Q: What does DFT (r2SCAN) give for U3Ni4Si4 (space group Immm)?
A: The unit cell volume (22 atoms) is 365.2 Å³.

Task: estimate the r²SCAN+U result for LiMnO2 (space group Pmmn).
Answer: unit cell volume (8 atoms) 73.68 Å³